When a (10-116)-oriented surface of ordered ZnTe0.25Se0.75 (R3m) (Zn4TeSe3 termination above Zn4TeSe3, from the bulk band edges) is calculated with HSE06, the surface ionization potential is 5.45 eV.